Calculated properties

At the PET-OMat-S (machine-learned potential) level, CdZnSeTe [R3m] shows a unit cell volume (hexagonal axes) of 356.4 Å³ and a number of formula units Z of 3.

According to SevenNet-l3i5 (machine-learned potential), CaF2-type cobalt disilicide has a conventional cell volume of 154.6 Å³, a number of atoms in the cell of 12 and a volume per atom of 12.88 Å³.

According to CHGNet 0.3.0 (machine-learned potential), Pb3SeTe2 [No. 59] has a cell volume (12 atoms) of 406.1 Å³.

At the DFT (r2SCAN) level, Y3Sb2Te [P-3m1] shows a volume of the conventional unit cell of 178.8 Å³, a number of atoms in the cell of 6 and a volume per atom of 29.80 Å³.

According to EAM (force field), PdCoAu6 [I4/mmm] has a unit-cell volume of 255.4 Å³ and a number of formula units Z of 2.

According to PET-OMAD-S+D3(BJ) (machine-learned potential), YSc2InN4 [No. 65] has a unit cell volume of 192.5 Å³ and a number of formula units Z of 2.

According to DFT (r2SCAN), Cs3NaSe4 [Immm] has a volume of the conventional unit cell of 642.2 Å³ and a number of formula units Z of 2.

According to DFT (PBEsol), Co3Ni2Cu [No. 156] has a conventional cell volume of 63.20 Å³ and a number of formula units Z of 1.